{"formula": "RbCaSbBr6", "sg": "P312", "xc": "r2SCAN+rVV10", "energy above hull [meV/atom]": 32, "cohesive energy [eV/atom]": 3.14, "density [g/cm³]": 3.58, "formation energy with spin-orbit coupling [eV/atom]": -1.494}
{"formula": "Ca2Cu3Si", "sg": "P63/mmc, hexagonal", "xc": "r²SCAN", "volume [Å³/atom]": 17.0}
{"formula": "Ga3AlP4", "sg": "P-43m, cubic", "xc": "r²SCAN", "electron effective mass [m_e]": 0.39}
{"formula": "Th3Bi4", "sg": "I-43d, cubic", "xc": "r2SCAN+rVV10", "mean phonon frequency [cm-1]": 86, "Debye temperature of the mean phonon frequency [K]": 165, "widest phonon gap [cm-1]": 0, "zero point energy [meV/atom]": 16.0, "isochoric specific heat at 298 K [J/(g K)]": 0.112}
{"formula": "CuPSe4", "sg": "C2/c, monoclinic", "xc": "HSE06+SOC", "undoped carriers of each sign (600 K) [per cm³]": 2.7e+15, "undoped carriers of each sign (900 K) [per cm³]": 3e+17}
{"formula": "Fe5Al8", "sg": "I-43m, cubic", "xc": "r²SCAN", "volume [Å³/atom]": 13.1}
{"formula": "double perovskite barium magnesium tungstate", "sg": "Fm-3m, cubic", "xc": "r²SCAN", "electron Frohlich coupling": 3.09, "electron polaron binding [meV]": 219, "electron polaron mass [m_e]": 2.5, "hole Frohlich coupling": 4.17, "hole polaron binding [meV]": 300, "hole polaron mass [m_e]": 6.4}
{"formula": "K3Sc2CrSe6", "sg": "C2/m, monoclinic", "xc": "r2SCAN+rVV10", "energy above hull [meV/atom]": 19, "cohesive energy [eV/atom]": 4.22, "density [g/cm³]": 4.08}
{"formula": "Fr5CuO2Po", "sg": "P4/mmm", "case": "+1.5% uniaxial strain along [110], other dimensions held", "xc": "r2SCAN+rVV10", "computed band gap [eV]": 0.27}
{"formula": "carborundum", "sg": "P-4m2, tetragonal", "case": "(001) in-plane biaxial strain of +1%", "xc": "HSE06", "density of states within about 0.2 eV of the Fermi level [states/eV per atom]": 0.202}
{"formula": "Cu3InS4", "sg": "Pmn21, orthorhombic", "xc": "r²SCAN", "formation energy [eV/atom]": -0.46}
{"formula": "Zr6P2O", "sg": "C2/m", "xc": "r²SCAN", "shear modulus [GPa]": 73.8, "Young's modulus [GPa]": 190, "Poisson ratio": 0.28, "density [g/cm³]": 6.49, "hydrostatic bulk modulus [GPa]": 146, "universal anisotropy index": 0.50}